Calculated properties

Task: estimate the GGA-PBEsol result for Ca₃AsFBr₂ (P4/mmm, No. 123).
Answer: frequency of the lowest Γ-point optical mode (negative values denote imaginary frequencies) -199.3 1/cm, average ε_∞ 4.784, static refractive index n(0) averaged over directions 2.187 and signed birefringence (n_ε − n_ω) 0.149